Au2SeS (Cm) by r²SCAN+SOC (remark: The undoped crystal's own electrons and holes change the coefficient by 10 μV/K or more up to 10¹⁸ per cm³ at 300 K, up to 10¹⁹ at 600 K and up to 10²⁰ at 900 K, and the second set's often at heavier doping and lower temperature too. Those values, of which some even have their sign reversed, hang on the gap, and on giving electrons and holes the same relaxation time. r2SCAN usually makes a gap too narrow. HSE06 gives these bands a gap of 0.55 eV) → undoped conductivity σ divided by scattering time τ at 300 K 0.034 ×10¹⁸ per Ω m s, undoped conductivity σ divided by scattering time τ at 600 K 0.95 ×10¹⁸ per Ω m s, undoped conductivity σ divided by scattering time τ at 900 K 3.6 ×10¹⁸ per Ω m s
Ti3SnO (Cmcm, orthorhombic) by r2SCAN → shear modulus 48 GPa, modulus of elasticity 130 GPa
Cu (111) on top of ThO2 (110) by r²SCAN+rVV10 with HSE06 band edges → Schottky barrier Φ_n 3.21 eV
K2Ni(SO4)2·6H2O (P21/c), (10-2) surface, ending in half a plane of H over half a plane of H and H, from the bulk band edges by r²SCAN+U → surface electron affinity (EA) 1.4 eV